PBEsol+D3 gives La3Au3Bi2SbH3 (R3) a unit-cell volume (hexagonal axes, Z = 3) of 741.7 Å³. LDA predicts that Al4CdO7 (C2/c) has a unit-cell volume (Z = 4) of 572.9 Å³ and a volume per atom of 11.94 Å³. r2SCAN predicts that Bi2(SO4)3 (bismuth sulphate) (C2/c) has a unit-cell volume of 1029 Å³ and a number of formula units Z of 4. PBEsol predicts that Sn5Cd3Zn3GeAs12 (P1) has a unit-cell volume of 623.9 Å³ and a number of atoms in the cell of 24. PET-MAD-S 1.6+D3(BJ) (machine-learned potential) predicts that Fr4AgBr3 (Cmmm) (remark: doubtful: it relaxed to a cell whose proportions differ from the given one's by over 8%) has a unit-cell volume (Z = 2) of 773.3 Å³ and a volume per atom of 48.33 Å³. r2SCAN predicts that Pu3BaRb4O12 (Im-3m) has a unit-cell volume (40 atoms) of 682.4 Å³. PET-OMat-S (machine-learned potential) predicts that Ag3Ca3PSb2 (P-6) has a unit-cell volume (Z = 1) of 211.9 Å³. MACE-MPA-0 (machine-learned potential) gives wakefieldite (yttrium vanadate) a unit-cell volume of 334.7 Å³ and a number of formula units Z of 4. PET-OMat-S (machine-learned potential) gives FeTe (iron monotelluride) (P63/mmc) a unit-cell volume (4 atoms) of 76.25 Å³. LDA predicts that BiAuLiCs (Ama2) has a unit-cell volume (Z = 4) of 531.9 Å³ and a volume per atom of 33.24 Å³. BLYP gives D022 NbAl3 (I4/mmm) a unit-cell volume (8 atoms) of 132.2 Å³. r2SCAN predicts that RhMnV6 (Amm2) has a unit-cell volume (16 atoms) of 206.6 Å³. r2SCAN gives La2FePt3Si4 (P-4m2) a unit-cell volume of 180.6 Å³ and a number of formula units Z of 1. optB88-vdW gives TaRuCu (I4mm) a unit-cell volume of 88.75 Å³ and a number of atoms in the cell of 6. r2SCAN gives Nb2Ta3 (I4/mmm) a unit-cell volume of 180.2 Å³ and a number of formula units Z of 2. r2SCAN+D3(BJ) gives AgAlS2 (silver aluminum disulfide) (P42/m) a unit-cell volume of 205.4 Å³ and a number of atoms in the cell of 8.